Computed values

NaCl-type SnS was studied in PW91, where its unit cell volume (Z = 4) equals 198.3 Å³.
W3Cu (Pm-3m) was studied in PET-OMat-S (machine-learned potential), where its volume of the unit cell (Z = 1) equals 60.39 Å³.
LaCuAl2Ga (I4mm) was studied in DFT (LDA), where its unit cell volume (10 atoms) equals 184.0 Å³ and its volume per atom equals 18.40 Å³.
Cs3V2CrF12 (Amm2) was studied in PET-OMat-S (machine-learned potential), where its volume of the unit cell (Z = 2) equals 676.2 Å³.
CS2 (P42/mnm) was studied in HSE06+D3, where its unit cell volume (Z = 2) equals 186.2 Å³.
Co4Pt6Ni2Cu3Au (P1) was studied in EAM (force field), where its cell volume V (16 atoms) equals 202.9 Å³.
BaFeCoP2 (F222) was studied in DFT-PBEsol, where its unit cell volume (60 atoms) equals 1025 Å³ and its volume per atom equals 17.09 Å³.
Within DFT (r2SCAN), Fe9Co17Al6 (Fm-3m) is found to have a cell volume V (Z = 4) of 1462 Å³ and a volume per atom of 11.42 Å³.
MgPtF6 (R-3) was studied in DFT (r2SCAN), where its unit cell volume (hexagonal axes, 24 atoms) equals 294.0 Å³.
Within DFT (r2SCAN), SnGe2N4 (I-4) is found to have a volume of the conventional unit cell of 186.5 Å³ and a number of atoms in the cell of 14.
Within optB88-vdW, TaNb2Se6H3 (Cm) is found to have a unit cell volume of 417.7 Å³ and a number of atoms in the cell of 24.
Within DFT (r2SCAN), ZrFe2Sn (Fm-3m) (remark: doubtful: a missing or small moment may come from starting with too little spin, or none) is found to have a unit-cell volume of 238.3 Å³, a number of formula units Z of 4 and a volume per atom of 14.89 Å³.
Within DFT-PBEsol, ZrSnO4 (I41md) is found to have a conventional cell volume (24 atoms) of 300.6 Å³.
LiInO2 (I41/amd) was studied in PBE+D3, where its unit cell volume equals 179.6 Å³, its number of formula units Z equals 4 and its volume per atom equals 11.23 Å³.
Within DFT (r2SCAN), HfMnNiZn2Ge4 (P4/nmm) is found to have a unit cell volume of 296.6 Å³ and a number of formula units Z of 2.
Ca4BiSe2Cl (I4/mmm) was studied in DFT-PBEsol, where its cell volume V equals 435.2 Å³ and its number of formula units Z equals 2.
Within DFT (LDA), Al3B5As8 (Cm) is found to have a volume of the unit cell of 542.0 Å³ and a number of formula units Z of 2.
Within HSEsol, zircon DyVO4 is found to have a conventional cell volume of 309.6 Å³ and a number of formula units Z of 4.
V4AlC3 MAX phase was studied in DFT (r2SCAN), where its unit cell volume equals 166.2 Å³ and its number of atoms in the cell equals 16.
Cd6S5Se (P31m) was studied in DFT (r2SCAN), where its cell volume equals 312.2 Å³, its number of formula units Z equals 1 and its volume per atom equals 26.01 Å³.
Sr2YScPt4Zn2 (C222) was studied in DFT (LDA), where its cell volume V (Z = 2) equals 411.5 Å³ and its volume per atom equals 20.57 Å³.
Be2Si2SbAs3 (C2) was studied in DFT (r2SCAN), where its unit cell volume (16 atoms) equals 324.5 Å³.
Mo2WNi3P3 (Amm2) was studied in DFT-PBEsol, where its unit cell volume equals 216.1 Å³ and its number of formula units Z equals 2.
Within r²SCAN+rVV10, antifluorite Na2Se (Fm-3m) is found to have a volume of the unit cell of 307.7 Å³, a number of formula units Z of 4 and a volume per atom of 25.64 Å³.